Simulation summary

crystal	symmetry	theory	remark	result
KNaSrSn	F-43m, cubic	r2SCAN meta-GGA	-	unit cell volume 532.4 Å³; number of formula units Z 4; volume per atom 33.28 Å³
FePd	Pm-3m	GGA-PBE	not the ground state	cell volume V (2 atoms) 28.46 Å³
Ru8Ga	I4/mmm	SevenNet-l3i5 (machine-learned potential)	-	volume of the conventional unit cell (18 atoms) 254.2 Å³
TaVAsP	Imm2, orthorhombic	GGA-PBEsol	-	cell volume 119.9 Å³; number of formula units Z 2
CaScCu2Ga2	P-3m1, trigonal	HSE06 hybrid DFT	-	volume of the unit cell 113.9 Å³; number of formula units Z 1
ScHf5	P-62m, hexagonal	r2SCAN meta-GGA	-	volume of the conventional unit cell 135.2 Å³; number of formula units Z 1; volume per atom 22.54 Å³
ZrO2	Pca21	PET-OMAD-S (machine-learned potential)	-	volume of the conventional unit cell 134.5 Å³; number of formula units Z 4
Ni2CuIn3	Cmmm, orthorhombic	PET-OMat-S (machine-learned potential)	-	unit cell volume 215.5 Å³; number of atoms in the cell 12; volume per atom 17.96 Å³
TlHf2ZrS6	C2/m	r2SCAN meta-GGA	-	volume of the unit cell (20 atoms) 537.4 Å³; volume per atom 26.87 Å³
YSc2N3	Immm, orthorhombic	GGA-PBEsol	-	unit cell volume (12 atoms) 147.0 Å³; volume per atom 12.25 Å³
ordered Sn0.25Ge0.125Si0.625	P3m1, trigonal	GGA-PBEsol	-	unit cell volume (8 atoms) 189.2 Å³
YInCl6	C2/c, monoclinic	PET-MAD-S 1.6+D3(BJ) (machine-learned potential)	-	conventional cell volume (32 atoms) 906.1 Å³
HfN	F-43m	RPBE	-	unit cell volume 120.6 Å³; number of atoms in the cell 8; volume per atom 15.08 Å³
NaHSO4·H2O	Cc, monoclinic	r2SCAN meta-GGA	-	volume of the unit cell 426.0 Å³; number of formula units Z 4
ordered W0.25Mo0.75S2	Imm2, orthorhombic	PET-OMat-S+D3(BJ) (machine-learned potential)	-	unit cell volume 420.7 Å³; number of atoms in the cell 24
PbZnSSe	Pmm2, orthorhombic	GGA-PBEsol	-	unit-cell volume (Z = 1) 110.5 Å³
Sn2TeS	Pmc21	GGA-PBE	-	unit-cell volume 242.4 Å³; number of formula units Z 2
Rb2LiCrBr6	P-3m1, trigonal	r2SCAN meta-GGA	-	cell volume V (10 atoms) 303.7 Å³
BaSrO2	R-3m	r2SCAN meta-GGA	-	unit cell volume (hexagonal axes) 229.8 Å³; number of atoms in the cell 12
Mg2PtS4	Imma, orthorhombic	GGA-PBEsol	-	unit cell volume (28 atoms) 550.7 Å³
CrGa15Bi8P8	C2, monoclinic	r2SCAN+rVV10	-	unit-cell volume 1597 Å³; number of formula units Z 2
CoNiP	P4/nmm, tetragonal	r2SCAN meta-GGA	-	cell volume (6 atoms) 63.91 Å³
RbZn4As3	P4/mmm, tetragonal	PBEsol+D3(BJ)	-	unit cell volume 164.4 Å³; number of formula units Z 1
BaThAlP3	Pnma, orthorhombic	r2SCAN meta-GGA	-	cell volume (24 atoms) 595.4 Å³
Ca2PdO4	Fd-3m, cubic	MACE-MPA-0 (machine-learned potential)	-	cell volume V 832.7 Å³; number of atoms in the cell 56
CaPt2AlGe	P4/nmm, tetragonal	MACE-MPA-0 (machine-learned potential)	-	volume of the conventional unit cell 188.7 Å³; number of formula units Z 2
NiPd3Ag	C2/c, monoclinic	GGA-PBEsol	doubtful: it relaxed to a cell whose proportions differ from the given one's by over 8%	volume of the unit cell (Z = 4) 284.5 Å³; volume per atom 14.22 Å³
K3USi2O8	P-3m1, trigonal	r2SCAN+U	-	unit cell volume 222.7 Å³; number of atoms in the cell 14
CaGa4O7	C2/c, monoclinic	r2SCAN meta-GGA	-	unit cell volume (Z = 4) 655.6 Å³; volume per atom 13.66 Å³
Ti2CN	P3m1, trigonal	r2SCAN+SOC	-	unit cell volume (Z = 3) 117.6 Å³; volume per atom 9.802 Å³
NaSbO3 (sodium metaantimonate)	Cmcm, orthorhombic	GGA-PBEsol	-	volume of the conventional unit cell 463.9 Å³; number of atoms in the cell 40
Ba2LuO3Br	P4/nmm, tetragonal	r2SCAN meta-GGA	-	unit cell volume (14 atoms) 290.1 Å³